1. zincblende MgTe: PET-OMat-S (machine-learned potential) cell volume V (Z = 4) 276.3 Å³